DFT results

ScTa2Ga4 [I4/mmm] / r²SCAN / a 6.599 Å / lattice parameter c 5.497 Å / D_calc 9.513 g cm⁻³ / nearest-neighbor distance averaged over all atoms 2.684 Å / min. Ga–1NN distance 2.619 Å / d_max from Ga to its first coordination shell 2.912 Å
η-carbide-type Ni2Ti4O / DFT-LDA / a 11.066 Å [expt.: a = 11.3 Å (E9_3)]
Ba2SnGeO6 [P4/mmm], -1.2% biaxial strain in the (001) plane / GGA-PBEsol / a 3.989 Å / lattice parameter c 8.073 Å / D_calc 7.263 g cm⁻³ / nearest-neighbor distance averaged over all atoms 2.122 Å / min. Ba–1NN distance 2.773 Å / d_max from Ba to its first coordination shell 2.903 Å
Li5PS [P4/mmm, no. 123] / r²SCAN / a 4.065 Å / lattice parameter c 5.986 Å / D_calc 1.641 g cm⁻³ / nearest-neighbor distance averaged over all atoms 2.496 Å